Simulation summary

Compound, Symmetry, Functional, Remark, Result
AlCo6Ti, "P4/mmm, #123", r2SCAN meta-GGA, -, total spin moment 7.25 μB/formula unit
VMoPt14, P4/mmm, r2SCAN meta-GGA, -, total spin moment 0.00 μB per formula unit
Mo3SnSiN5, "P1, #1", r2SCAN+rVV10, -, magnetic moment 0.00 μB/formula unit
Na4GaCr3O8, R-3m, r2SCAN+U, -, total magnetic moment per formula unit 0.00 μB
GeS, "Pca2_1, #29", r2SCAN+D4, -, total spin moment 0.00 μB per formula unit
Be2Tc, "P-62m, #189", r2SCAN meta-GGA, -, magnetic moment per formula unit 0.00 μB
SnSiS4, C2/m, r2SCAN+rVV10, -, net moment 0.00 μB/formula unit
CrGa2TeO8, "Cmmm, #65", SOGGA11, another spin order may be lower, net moment per formula unit 2.00 μB
InMgBr3, "R-3, #148", optB86b-vdW, -, total spin moment per formula unit 0.00 μB
AuCoRu6, "Pm-3, #200", DFT-LDA, doubtful, total spin moment 0.00 μB/formula unit
RhLa3Se2, "I4/mmm, #139", r2SCAN meta-GGA, -, magnetic moment 0.00 μB per formula unit
cubic perovskite CaRbF3, -, HSE06 hybrid DFT, -, magnetic moment 0.00 μB per formula unit
Ru5VHoGe2, "P4/mmm, #123", DFT (PBE), 4f moments left out, magnetic moment 0.00 μB/formula unit
Cr2MoO6, P312, DFT (PBE), -, magnetic moment 0.00 μB/formula unit
VBO4, "P2_1, #4", r2SCAN meta-GGA, -, total spin moment 0.00 μB per formula unit
VSnMnO6, "P2/c, #13", r2SCAN+U+rVV10, the magnetic order is undecided, total spin moment per formula unit 4.00 μB
Zn2NF, "Pmc2_1, #26", r2SCAN+rVV10, -, total magnetization 0.00 μB per formula unit
Cu4Te5S, Pmmn, r2SCAN meta-GGA, -, total spin moment 0.00 μB per formula unit
HfZr3O8, P1, r2SCAN meta-GGA, -, magnetic moment per formula unit 0.00 μB
ZrTi4N6, Cmcm, r2SCAN meta-GGA, -, net moment m per formula unit 0.00 Bohr magnetons
In4CdSb4Se, "R3m, #160", r2SCAN+rVV10, -, net magnetic moment 0.00 μB/formula unit
S2OF6C, "P1, #1", r2SCAN+D3, -, total spin moment per formula unit 0.00 μB
In4Co, "Im-3m, #229", r2SCAN+rVV10, -, total magnetization 1.26 μB per formula unit
PuCeBa2O6, "Fm-3m, #225", r2SCAN meta-GGA, another spin order may be lower, magnetic moment per formula unit 4.0 μB
BaNi4O8, P-1, r2SCAN+U, -, magnetic moment per formula unit 0.00 μB
IrMnP, "F-43m, #216", r2SCAN meta-GGA, -, net magnetic moment 0.00 μB per formula unit
NiPtCoFe3, "P4mm, #99", DFT (PBEsol), another spin order may be lower, magnetic moment 10.82 μB per formula unit
MnNiV2O7, C2, DFT (PBEsol), not the ground state, net moment m per formula unit 6.98 Bohr magnetons
Ga3NiSr, "I4mm, #107", r2SCAN meta-GGA, -, magnetic moment 0.00 μB/formula unit
Al4NiIr2Mn, "Cmmm, #65", DFT (PBE), another spin order may be lower, total spin moment 1.03 μB/formula unit
Cu3Rh3Sc2Y7, "R3, #146", r2SCAN meta-GGA, -, net magnetic moment 0.00 μB per formula unit
cubic SrRuO3, Pm-3m, SCAN, -, magnetic moment per formula unit 2.02 μB